* Ru4Cu in Immm, -2.4% biaxial strain in the (001) plane: r2SCAN maximum first-shell bond length around ruthenium 2.760 Å, strain perpendicular to the (001) plane 1.989 %